Computed values

| crystal | symmetry | method | elastic constant (C44) [GPa] | elastic constant (C55) [GPa] | elastic constant (C66) [GPa] |
|---|---|---|---|---|---|
| orthorhombic V<sub>2</sub>Ir<sub>3</sub>Pt | No. 65 | r2SCAN meta-GGA | 178 | 219 | 221 |